Computed values

At the r²SCAN with HSE06 band edges level, Zn vacancy in CaZn2As2 [P-3m1] (in the growth that favours it most) shows a formation energy with the Fermi level at midgap of 0.05 eV.
At the r²SCAN level, CrPd12Al3 [P4/mmm] shows a 3d-projected local density of states at the Fermi level per eV per chromium atom of 0.95, a 4d-projected local density of states at the Fermi level per eV per palladium atom of 0.74 and a 3p-projected local density of states at the Fermi level per eV per aluminum atom of 0.13.
At the HISS level, the (100) surface of BaAgSi [Immm] (6.7 Å film) shows a density of states within about 0.2 eV of the Fermi energy of 0.568 states/eV per atom.
According to r²SCAN, TiMnRuRh [F-43m] has a plasma frequency of 3.81 eV, a root-mean-square Fermi velocity of 2.92 ×10⁵ m/s and an interconnect figure of merit ρλ of 11.7 ×10⁻¹⁶ Ω m².
According to r²SCAN, 3C-SiC [F-43m] (+4.5% biaxial strain in the (111) plane) has a lowest optical-branch frequency at the BZ center (negative for an imaginary mode) of 701.3 1/cm.
According to r²SCAN+rVV10, Cd4BeSe5 [I-4] has a highest principal lattice thermal conductivity (LTC) at room temperature from an r2SCAN phonon BTE calculation of 4.14 W/m-K.
According to r²SCAN + SOC, LiTlCa2Cl6 [R3] has a spin-orbit-induced spin splitting in the valence band of 6 meV, a conduction-band spin splitting of 68 meV and a spin-splitting coefficient αCB of 0.35 eV Å.
According to r²SCAN, Co2AuAl3 [P4/mmm] has a modulus of rigidity of 81.6 GPa, a modulus of elasticity of 210 GPa, a Poisson's ratio of 0.29, a density of 8.43 g cm⁻³, an incompressibility K of 165 GPa and a universal elastic anisotropy index of 0.46.
According to r²SCAN+D3(BJ), YBiO2I2 [P4mm] has a lowest optical-branch frequency at the BZ center (negative for an imaginary mode) of 49.41 1/cm.
At the r²SCAN level, TlLaSiO4 [P2_12_12_1] shows an average volume per atom of 14.5 Å3/atom.
At the r²SCAN level, MgZn3Ga2 [Immm] (remark: metallic, and in good metals electrons carry most of the heat) shows a bulk-to-shear modulus ratio of 3.06, a longitudinal sound velocity of 4.11 km s⁻¹, a sound velocity vT (shear mode) of 1.96 km s⁻¹, a Debye velocity of 2.21 km s⁻¹, a θD of 256 K and an amorphous limit of the lattice thermal conductivity of 0.68 W/m-K.
According to r²SCAN, Nb4AlSb2 [I4/mcm] has a calculated band gap of 0.00 eV.
At the r²SCAN+U+rVV10 level, dittmarite-type NH4CoPO4·H2O shows a max. atomic-sphere spin moment ms of 2.61 μ_B, an average spin splitting within 1 eV below the valence band maximum of 0.004 eV, an average spin splitting within 1 eV above the conduction band minimum of 0.00 eV and an E(best non-AM order) − E(best AM order) of 0.0 meV per magnetic atom.
According to r²SCAN, ZrNi4In [F-43m] has an elastic modulus c11 of 254 GPa, an elastic modulus c12 of 143 GPa and an elastic modulus c44 of 89.9 GPa.
According to r²SCAN, Sc substituting for Fe (12-fold site) in Fe5Al8 [I-43m] (1 in 10) has a density of states within about 0.4 eV of the Fermi energy of 0.448 states/eV per atom, a degree of spin polarisation around EF of -22.57 %, a total spin magnetic moment of the cell of 17.07 μ_B and a largest local spin magnetic moment μ_spin of 2.527 μ_B.
At the r²SCAN with HSE06 band edges level, a C49-TiSi2/CdSe (10-10) Schottky contact (remark: this method failed a lab check: a barrier's change between two contacts on one III–V crystal; this method failed a lab check: a barrier's change between two nitrides or other such compounds on Si or Ge) shows a ΦBn of -0.04 eV and a ΦBp of 1.46 eV.
At the r²SCAN level, LaAu12 [I4/mmm] shows a bulk elastic modulus of 129 GPa.
At the r²SCAN with HSE06 band edges level, Mg on Y's site in Y2ZnO4 [C2/m] (site 4i at 0.11 0 0.45, in the growth that favours it most) shows a defect formation energy at the valence band maximum (q = +1) of 0.90 eV, a defect formation energy at the valence band maximum (q = 0) of 1.81 eV and a defect formation energy at the valence band maximum (q = -1) of 3.00 eV.
At the r²SCAN+rVV10 level, MgCdSb4SiBr8 [Cm] shows a bulk elastic modulus of 15 GPa.
At the r²SCAN with HSE06 band edges level, S on the F site in lithium hexafluorohafnate [P-31m] (remark: further charges may be stable) shows a (+2/+3) defect level above the top of the valence band of 2.85 eV, a (+2/+3) defect level below the bottom of the conduction band of 7.06 eV, a (+1/+2) defect level above the top of the valence band of 3.21 eV, a (+1/+2) defect level below the bottom of the conduction band of 6.69 eV, a (0/+1) defect level above the top of the valence band of 4.08 eV and a (0/+1) defect level below the bottom of the conduction band of 5.83 eV.
At the HSE level, HfPd2Au [P4/mmm] shows a density of states within about 0.4 eV of the Fermi energy of 0.265 states/eV per atom.
At the r²SCAN+rVV10 level, LiNpI6 [P-31m] shows a n(Np 6d) per atom summed over filled states of 2.6, a n(Np 5f) per atom summed over filled states of 4.0, a centroid of the occupied Np 5f PDOS (E_VBM = 0) of -1.18 eV, a n(I 5p) per atom summed over filled states of 5.1 and a centroid of the occupied I 5p PDOS (E_VBM = 0) of -1.59 eV.
At the r²SCAN level, an isolated Y solute atom in Mn3Sn2 [Pnma] (remark: it replaces Mn; with a chemical potential of -0.1 eV for the replaced atom) shows a solution energy E_sol (elemental solute reference) of -0.07 eV.
At the r²SCAN+rVV10 level, Sc3In2Te6 [C2/m] shows a calculated band gap with SOC of 0.00 eV.